DFT results

NbSi (space group Cmmm, no. 65); optB88-vdW; conventional cell volume 64.67 Å³; number of atoms in the cell 4